- C8H2Cl2O4Zn (P21/c): r2SCAN+rVV10 hole mass (along c) 3.1 m_e, hole mass (along b) 4.0 m_e
- Ag$_2$Mn$_3$(P$_2$O$_7$)$_2$ (P$\bar{1}$, No. 2): r2SCAN+U hole mass (at 10° from [111]) 35 m_e
- C$_4$H$_5$BK$_2$O$_7$ (P2$_1$2$_1$2$_1$, No. 19): r2SCAN+rVV10 hole mass (along b) 13 m_e, hole mass (along a) 22 m_e
- Rb$_3$LiU$_3$Se$_8$ (R$\bar{3}$m, No. 166): r2SCAN+rVV10 hole mass (in the ab plane) 3.7 m_e
- Sr$_3$Fe$_2$O$_6$ (R$\bar{3}$c, No. 167): r2SCAN+U hole mass (in the ab plane) 5.9 m_e, hole mass (along c) 1.6 m_e
- C$_7$H$_6$BrN$_3$O (P$\bar{1}$, No. 2): r2SCAN+rVV10 hole mass (at 22° from a) 1.5 m_e, hole mass (at 15° from [1−10]) 2.1 m_e, hole mass (at 15° from the normal to the ab plane) 7.2 m_e
- PuP2IO8 (C2/m): r²SCAN hole mass (along a) 4.4 m_e, hole mass (along b) 9.8 m_e
- CaAl$_2$Se$_4$ (I422, No. 97): r2SCAN+rVV10 hole mass (in the ab plane) 0.68 m_e, hole mass (along c) 1.8 m_e
- TlIn5S7 (P21/m): r²SCAN hole mass (at 7° from the normal to the ab plane) 0.47 m_e, hole mass (along b) 0.49 m_e, hole mass (at 7° from a) 1.3 m_e
- CuInZrSe$_3$ (Cmcm, No. 63): r²SCAN hole mass (along b) 0.27 m_e, hole mass (along c) 0.39 m_e, hole mass (along a) 0.62 m_e
- C$_3$H$_7$ClFN (P2$_1$/c, No. 14): r2SCAN+rVV10 hole mass (along b) 2.1 m_e, hole mass (at 5° from c) 12 m_e, hole mass (at 5° from the normal to the bc plane) 44 m_e
- BeAs$_2$ (C2/c, No. 15): r²SCAN hole mass (at 2° from the normal to the bc plane) 0.24 m_e, hole mass (along b) 0.25 m_e, hole mass (at 2° from c) 0.34 m_e
- LuAcS$_3$ (Cmcm, No. 63): r²SCAN hole mass (along c) 0.33 m_e, hole mass (along a) 1.1 m_e, hole mass (along b) 1.3 m_e
- Rb$_2$PbO$_3$ (Pnma, No. 62): r²SCAN hole mass (along a) 4.5 m_e, hole mass (along b) 20 m_e, hole mass (along c) 42 m_e
- RbHgMnBr5 (C2/c): r2SCAN+U+rVV10 hole mass (at 7° from the normal to the bc plane) 2.2 m_e, hole mass (at 7° from c) 8.5 m_e, hole mass (along b) 50 m_e
- Rb$_3$AgS$_2$ (Ibam, No. 72): r2SCAN+rVV10 hole mass (along c) 1.9 m_e, hole mass (along a) 13 m_e
- Li$_4$I$_2$BrCl (Pmn2$_1$, No. 31): r2SCAN+rVV10 hole mass (along a) 0.46 m_e, hole mass (along c) 4.5 m_e, hole mass (along b) 17 m_e
- NaCoAsCl$_6$ (P312, No. 149): r2SCAN+U hole mass (in the ab plane) 5.3 m_e, hole mass (along c) 5.1 m_e
- Pb$_3$CrO$_6$ (Cmc2$_1$, No. 36): r2SCAN+rVV10 hole mass (along c) 2.4 m_e, hole mass (along b) 26 m_e, hole mass (along a) 30 m_e
- RbGeVSe$_3$ (P2$_1$/m, No. 11): r2SCAN+rVV10 hole mass (along b) 0.27 m_e, hole mass (along c) 0.70 m_e, hole mass (normal to the bc plane) 44 m_e
- C11H13N5NiOS4 (P21): r2SCAN+rVV10 hole mass (along a) 9.0 m_e, hole mass (along b) 30 m_e
- Ba$_3$Ti$_3$O$_8$ (P$\bar{1}$, No. 2): r2SCAN+U hole mass (at 10° from b) 0.74 m_e, hole mass (at 9° from the normal to the ab plane) 7.1 m_e, hole mass (at 11° from the normal to the bc plane) 15 m_e
- Ca$_2$AsPO$_7$ (Cm, No. 8): r²SCAN hole mass (along b) 3.6 m_e, hole mass (at 3° from the normal to the ab plane) 3.6 m_e, hole mass (at 3° from a) 16 m_e
- CaSi$_6$N$_8$ (Imm2, No. 44): r²SCAN hole mass (along a) 0.83 m_e, hole mass (along b) 3.4 m_e, hole mass (along c) 6.0 m_e
- ZnH2Se2O8 (P21/c): r²SCAN hole mass (at 2° from a) 4.3 m_e, hole mass (along b) 6.6 m_e, hole mass (at 2° from the normal to the ab plane) 9.7 m_e
- K2Li2NpO4 (C2/m): r²SCAN hole mass (at 12° from c) 39 m_e
- KPaAs$_2$ (R$\bar{3}$m, No. 166): r2SCAN+rVV10 hole mass (in the ab plane) 1.2 m_e, hole mass (along c) 22 m_e
- Gd$_2$Ag$_2$SeS$_3$ (Cm, No. 8): r²SCAN hole mass (at 20° from [101]) 0.65 m_e, hole mass (along b) 0.71 m_e, hole mass (at 23° from [10−1]) 0.72 m_e
- Ge2O8PaSm (I-4m2): r²SCAN hole mass (in the ab plane) 1.0 m_e, hole mass (along c) 11 m_e
- Cl6LiTbTl2 (P2_1/c): r2SCAN+rVV10 hole mass (at 5° from the normal to the ab plane) 1.2 m_e, hole mass (along b) 2.1 m_e, hole mass (at 5° from a) 3.2 m_e
- FrAsP$_2$O$_8$ (P$\bar{3}$, No. 147): r²SCAN hole mass (in the ab plane) 5.8 m_e, hole mass (along c) 2.5 m_e
- Br6CsGeY (P312): r2SCAN+rVV10 hole mass (in the ab plane) 16 m_e, hole mass (along c) 43 m_e